MgNi6In5 (space group Immm, No. 71) / r2SCAN / imaginary part of the dielectric function at 633 nm 9.1
K4LiPu3O12 (space group Im-3m, No. 229) / r2SCAN / μ_0M_s 0.12 T
TaWMo3 (space group I4mm, No. 107) / r2SCAN / formation energy per atom -0.12 eV/atom
TlAgS (space group Pnma, No. 62) / r²SCAN+SOC (remark: The undoped crystal's own electrons and holes change the coefficient by 10 μV/K or more up to 10¹⁸ per cm³ at 600 K and up to 10¹⁹ at 900 K, and the second set's often at heavier doping and lower temperature too. Those values, of which some even have their sign reversed, hang on the gap, and on giving electrons and holes the same relaxation time. r2SCAN usually makes a gap too narrow. HSE06 gives these bands a gap of 0.98 eV) / undoped electrical conductivity over relaxation time at room temperature 4.3e-05 ×10¹⁸ per Ω m s / undoped electrical conductivity over relaxation time at 600 K 0.025 ×10¹⁸ per Ω m s / undoped electrical conductivity over relaxation time at 900 K 0.27 ×10¹⁸ per Ω m s
SrTcF6 (space group R-3m, No. 166) / r2SCAN / energy separation between the spin-up and spin-down valence band maxima 2.20 eV / onset of opposite-spin states above the bottom of the conduction band 1.43 eV
PN2F5 (space group P1, No. 1) / DD-RSH-CAM / computed band-gap energy 15.47 eV
NbNi3/BP(001) / r2SCAN / interfacial energy 1.12 J/m^2
Zr2VTe4 (space group C2/m, No. 12) / r²SCAN+rVV10 / V/N 26.1 Å^3/atom
SrZnSbI (space group R-3m, No. 166) / HSE06 / computed band-gap energy 0.61 eV
Pb2ZrTiO6 (lead zirconate titanate 50/50) (space group I4mm, No. 107), (110) face, ZrTiO4 termination above Pb2O2, from the bulk band edges / r2SCAN / E_vac − E_VBM 5.22 eV
Pt2CuZn (space group Fm-3m) / PBEsol / formation energy per atom -0.36 eV/atom
Ag3NiSb3S8 (space group R-3m) / HSE06 / computed band-gap energy 0.00 eV
Cr3GeC2 (space group P63/mmc, No. 194) / r2SCAN / relative change in magnetic moment per unit volumetric strain, (dM/M)/(dV/V) 1.45 / inverse volume compressibility 148 GPa
CuAl7 (space group P1, No. 1), neutral Al vacancy defect (next to 8 Al and 4 Cu), 32-site supercell / HSE03 / D(E) averaged from about 0.4 eV below to about 0.4 eV above E_F 0.313 states/eV per atom
layered perovskite lanthanum dititanate (space group P21, No. 4) / r2SCAN / ε_∞ 5.17
Rb2KNpF6 (space group P21/c, No. 14) / r2SCAN / m_e* (DOS) 0.34 m_0 / effective density of states in the conduction band at room temperature 4.9e+18 cm^-3 / ΔE to next CB (same spin) 0.43 eV / opposite-spin CB edge relative to the overall CB minimum 0.12 eV / hole DOS effective mass 28 m_0 / N_v at room temperature 3.8e+21 cm^-3
Zn3CoS4 (space group I-42m, No. 121) / HSE06 / computed E_g^dir 3.36 eV
MgPtAl3 (space group Pnma, No. 62) / r2SCAN / reflectivity at 450 nm 66 % / reflectivity at 550 nm 67 % / reflectivity at 633 nm 67 % / reflectivity at 650 nm 67 %
Pd5SnP (space group P4/mmm) / r2SCAN / plasma energy ħω_p 4.6 eV / root-mean-square Fermi velocity 0.54 ×10⁶ m/s / N(E_F) for both spins 0.43 per eV per atom / electron-phonon interaction constant λ_el-ph 0.36 / transport EPC parameter 0.40 / energy below which phonons contribute 50% of the transport coupling constant λ_tr 12 meV
MgGa2Sn2 (space group P4/mbm, No. 127) / r2SCAN / Im ε_inter at ħω = 3 eV 8.5 / Im ε_inter at ħω = 5 eV 1.8
La2CoAg (space group P21/m, No. 11), [010] axis strained uniaxially by +0.75% / PET-OMat-S (machine-learned potential) (remark: doubtful: it relaxed to a cell whose proportions differ from the given one's by over 8%) / V/N 25.8 Å^3/atom
monoclinic gallium sesquioxide, O vacancy defect / PBE0 / charge-state transition level (2+/0) referenced to the VBM 3.14 eV
LiZn(CO3)(OH) (space group Pmn21, No. 31) / HSE06 / ε_∞ 2.42 / RI 1.56 / birefringence magnitude 0.148 / reflectivity below the band gap 0.047 / high-frequency polarizability α_∞ 6.40 Å³ per formula unit
Rh2Si/Si(111) / r²SCAN with HSE06 band edges / n-type SBH 0.647 eV / p-type SBH 0.472 eV
NbRuS4 (space group Imm2, No. 44) / r²SCAN+rVV10 / net magnetic moment μ 0.00 μB per atom
CoIrCuSi (space group F-43m) / r2SCAN / average net Bader charge per Co atom 0.18 e / average net Bader charge per Ir atom -1.34 e / average net Bader charge per Cu atom 0.24 e / average net Bader charge per Si atom 0.92 e
AgAuTe4 (space group P2/c), (110) surface / r²SCAN+rVV10 / surface energy γ 0.38 J/m^2
AgHf2N3 (space group P-3m1, No. 164) / BEEF-vdW / V/N 13.2 Å^3/atom
Nb4Rh5Ga (space group Pmmm, No. 47) / r2SCAN / CIELAB lightness L* 82 / CIELAB a* 0.00 / b* value 2 / C*_ab 2
La4RuSeS2 (space group P2/m) / r²SCAN+rVV10 / Drude plasma frequency 2.67 eV / RMS Fermi velocity 3.21 ×10⁵ m/s / ρλ 24.4 ×10⁻¹⁶ Ω m² / minimum plasma frequency 2.16 eV / maximum plasma energy ħω_p 3.12 eV / resistivity scaling figure of merit ρλ for the best axis 18.2 ×10⁻¹⁶ Ω m²
C5H6BrNO4S (space group P21/c) / r²SCAN+rVV10 / magnitude of C_Q(S) 2.26 MHz / highest zero-field quadrupole resonance frequency of the S nuclei 1.16 MHz / V_zz at the Br nucleus 80.0 ×10²¹ V/m² / asymmetry parameter of the electric field gradient at Br 0.07 / magnitude of C_Q(Br) 597 MHz / highest zero-field quadrupole resonance frequency of the Br nuclei 299 MHz
Ba3Pd3Al (space group Cmcm) / r2SCAN / V_zz at the Al nucleus 2.78 ×10²¹ V/m² / asymmetry parameter of the electric field gradient at Al 0.33 / magnitude of C_Q(Al) 9.85 MHz / highest zero-field quadrupole resonance frequency of the Al nuclei 2.89 MHz